r²SCAN gives a (211) slab of ScTaB4 (space group Pbam) a surface energy γ of 2.29 J/m^2. HSE06 with spin–orbit coupling gives Lu2MgGe2 (space group P4/mbm) an undoped conductivity σ divided by scattering time τ at room temperature of 190 ×10¹⁸ per Ω m s, an undoped conductivity σ divided by scattering time τ at 600 K of 190 ×10¹⁸ per Ω m s and an undoped conductivity σ divided by scattering time τ at 900 K of 190 ×10¹⁸ per Ω m s. r²SCAN predicts that a (010) slab of Ba5Ti4MoO15 (space group Cmmm) (terminated by half a plane of O over BaTiO, 2 O, BaTiO, 2 O, BaTiO, 2 O and BaMoO and, on the other side, terminated by half a plane of O over BaTiO, 2 O and BaMoO) has an average surface energy of the two slab faces of 1.25 J/m^2 and an average of the principal surface stresses (mean of both faces, tension positive) of -0.4 N/m. r²SCAN predicts that NbGaAl (space group Cmcm) has a niobium 4d density of states at the Fermi energy per eV per niobium atom of 0.68, a gallium 4s density of states at the Fermi energy per eV per gallium atom of 0.013, a gallium 4p density of states at the Fermi energy per eV per gallium atom of 0.094 and an aluminum 3p density of states at the Fermi energy per eV per aluminum atom of 0.13.